DFT results

orthorhombic Al4SiC4 (Pnma, no. 62), temperature: 900, bands: hse06, carriers: holes, doping: 19 by AMSET without the carriers' screening of phonons (r2SCAN's bands fitted to HSE06's, with spin-orbit coupling) => Seebeck coefficient with 10¹⁹ holes per cm³ at 900 K by AMSET 522 μV/K, peak power factor with holes at 900 K by AMSET 11.1 μW/(cm K²), peak power factor with holes at 900 K by AMSET along the best axis 17.9 μW/(cm K²), ratio of the best axis's peak power factor with holes at 900 K by AMSET to the worst axis's at that doping 3.3, peak figure of merit with holes at 900 K for an assumed lattice 0.62